Q: What does r²SCAN+rVV10 give for Sr2CeHfAs4 (space group P2/m)?
A: The formation energy is -1.41 eV per atom.

Task: estimate the DFT-r2SCAN result for KBS2 (space group R-3c) (remark: without LO-TO splitting).
Answer: highest zone-center phonon 952 cm⁻¹

Task: estimate the r²SCAN+rVV10 result for CuZnGaSe3 (space group C222_1).
Answer: magnetic moment 0.00 μB per atom

Task: estimate the DFT-r2SCAN result for a neutral S vacancy in 8H-ZnS (space group P63mc) (site 2b at 1/3 2/3 0.84, S-rich).
Answer: unrelaxed formation energy 4.60 eV and change of net moment 0.0 μB